First-principles data

rock-salt thallium chloride (Fm-3m) by PET-OMAD-S (machine-learned potential) → cell volume (Z = 4) 253.7 Å³
YGaPo2 (R-3m) by r2SCAN+rVV10 → cell volume (hexagonal axes) 393.1 Å³, number of atoms in the cell 12
Sc2InP (P63/mmc) by r²SCAN → cell volume 176.6 Å³, number of formula units Z 2, volume per atom 22.08 Å³
Sc2Pd3Au4 (C2/m) by r²SCAN → cell volume 304.9 Å³, number of atoms in the cell 18, volume per atom 16.94 Å³
YAlO3 (yttrium orthoaluminate) (R-3c) by GGA-PBEsol → cell volume (hexagonal axes, 30 atoms) 301.4 Å³
Ti3Ge4Si2 (C222) by r²SCAN → cell volume (Z = 2) 273.2 Å³, volume per atom 15.18 Å³
NaCo5O8 (R-3m) by GGA-PBE → cell volume (hexagonal axes, Z = 3) 415.4 Å³
AlBP2 (P3m1) by PET-OMAD-S (machine-learned potential) → cell volume 62.91 Å³, number of formula units Z 1
Na2ThBr6 (P-31m) by HSE06+D3(BJ) → cell volume (Z = 1) 282.9 Å³, volume per atom 31.43 Å³
Th3P4-type La3Te4 by GGA-PBEsol → cell volume (28 atoms) 863.9 Å³, volume per atom 30.85 Å³
Sn4C3Ge (Amm2) by rev-vdW-DF2 → cell volume (Z = 2) 318.8 Å³
Cs7I6 (R-3) by r²SCAN → cell volume (hexagonal axes) 2473 Å³, number of formula units Z 3, volume per atom 63.41 Å³
Cd4SSe3 (Pmn21) by GGA-PBEsol → cell volume 435.7 Å³, number of formula units Z 2
Al2BP3O12 (P1) by r²SCAN → cell volume 237.8 Å³, number of formula units Z 1, volume per atom 13.21 Å³
LaBiFe2O6 (R32) by GGA-PBEsol → cell volume (hexagonal axes) 335.9 Å³, number of atoms in the cell 30
CdMn2WO6 (P-1) by r2SCAN+U+rVV10 → cell volume 246.6 Å³, number of formula units Z 2, volume per atom 12.33 Å³
In6AlGaSb8 (Amm2) by SevenNet-l3i5+D3(BJ) (machine-learned potential) → cell volume (32 atoms) 1068 Å³
ZrNi3Ga2 (P63/mmc) by r²SCAN → cell volume (12 atoms) 162.7 Å³, volume per atom 13.56 Å³
Tl3Ni2F7 (Cmmm) by r2SCAN+U+rVV10 → cell volume (Z = 2) 357.6 Å³
Sr2TiGeO6 (Fm-3m) by SOGGA → cell volume 453.3 Å³, number of atoms in the cell 40, volume per atom 11.33 Å³
MgV4S5 (P-1) by r2SCAN+rVV10 → cell volume (10 atoms) 162.8 Å³, volume per atom 16.28 Å³
In5Ga2 (Ibam) by r²SCAN → cell volume 675.1 Å³, number of formula units Z 4
HfMoSn2S8 (C2/m) by r²SCAN → cell volume (Z = 2) 554.8 Å³
KSnS3 (P-1) by r2SCAN+D3(BJ) → cell volume (Z = 2) 262.6 Å³
Cd3Zn2S4Te (R3m) by Stillinger-Weber (force field) → cell volume (hexagonal axes) 733.4 Å³, number of formula units Z 3
Co3GaAl2 (P4/mmm) by HSEsol → cell volume 65.63 Å³, number of formula units Z 1
Ta2In (I4/mmm) by r²SCAN → cell volume 114.7 Å³, number of formula units Z 2
TiMoTe4 (P-6m2) by rVV10 → cell volume (6 atoms) 164.9 Å³
Gd2YMg2Si3O11N (I-4) by r²SCAN → cell volume 1792 Å³, number of formula units Z 8
Na3HoCl6 (P21/c) by PET-OMat-S+D3(BJ) (machine-learned potential) → cell volume (20 atoms) 485.8 Å³
LuSc3C2Cl4 (Pm) by r2SCAN+D3(BJ) → cell volume 184.6 Å³, number of formula units Z 1
PbGeS2O8 (R-3m) by MACE-MPA-0 (machine-learned potential) → cell volume (hexagonal axes) 464.3 Å³, number of formula units Z 3